Calculations on holes in Ba2CaPd3O6 [Fmmm] with r2SCAN + SOC yield an absolute Seebeck coefficient S(T = 600 K) at doping level N = 1e+18 cm⁻³ of 738 μV/K, an absolute Seebeck coefficient S(T = 600 K) at doping level N = 1e+19 cm⁻³ of 539 μV/K, an absolute Seebeck coefficient S(T = 600 K) at doping level N = 1e+20 cm⁻³ of 340 μV/K and an absolute Seebeck coefficient S(T = 600 K) at doping level N = 1e+21 cm⁻³ of 132 μV/K. With r2SCAN + SOC, we obtain for holes in Cu2MgGeSe4 [I-42m] (remark: The undoped crystal's own electrons and holes change the coefficient by 10 μV/K or more up to 10¹⁸ per cm³ at 600 K and up to 10¹⁹ at 900 K, and the second set's often at heavier doping and lower temperature too. Those values, of which some even have their sign reversed, hang on the gap, and on giving electrons and holes the same relaxation time. r2SCAN usually makes a gap too narrow. HSE06 gives these bands a gap of 1.15 eV) an absolute Seebeck coefficient S(T = 600 K) at doping level N = 1e+18 cm⁻³ of 284 μV/K, an absolute Seebeck coefficient S(T = 600 K) at doping level N = 1e+19 cm⁻³ of 463 μV/K, an absolute Seebeck coefficient S(T = 600 K) at doping level N = 1e+20 cm⁻³ of 281 μV/K and an absolute Seebeck coefficient S(T = 600 K) at doping level N = 1e+21 cm⁻³ of 128 μV/K. Calculations on holes in Y3CuGeSe7 [P63] with HSE06 + SOC yield an absolute Seebeck coefficient S(T = 600 K) at doping level N = 1e+18 cm⁻³ of 582 μV/K, an absolute Seebeck coefficient S(T = 600 K) at doping level N = 1e+19 cm⁻³ of 386 μV/K, an absolute Seebeck coefficient S(T = 600 K) at doping level N = 1e+20 cm⁻³ of 204 μV/K and an absolute Seebeck coefficient S(T = 600 K) at doping level N = 1e+21 cm⁻³ of 70 μV/K. Calculations on holes in SbTeSe [C2/m] with HSE06 + SOC yield an absolute Seebeck coefficient S(T = 600 K) at doping level N = 1e+18 cm⁻³ of 9 μV/K, an absolute Seebeck coefficient S(T = 600 K) at doping level N = 1e+19 cm⁻³ of 274 μV/K, an absolute Seebeck coefficient S(T = 600 K) at doping level N = 1e+20 cm⁻³ of 248 μV/K and an absolute Seebeck coefficient S(T = 600 K) at doping level N = 1e+21 cm⁻³ of 107 μV/K.